Computed values

Crystal, Space group, Case, Method, RPBE molecular adsorption energy of H₂O [eV]
CaPtIn, Pnma, (210) surface, RPBE, -0.57